{"formula": "TaHfV2N4", "sg": "Pmm2, #25", "xc": "r2SCAN", "heat of formation [eV per atom]": -1.32}